DFT results

Q: What does r2SCAN meta-GGA give for Cu4Ge2Ni3 in #189?
A: The width of the energy range where the principal components of Re ε differ in sign is 0.00 eV and the average interband ε₂ between 800 and 2500 nm is 52.

Task: estimate the r2SCAN meta-GGA result for Cu2Mg3PdY3 in #189.
Answer: width of the energy range where the principal components of Re ε differ in sign 0.00 eV and average interband ε₂ between 800 and 2500 nm 37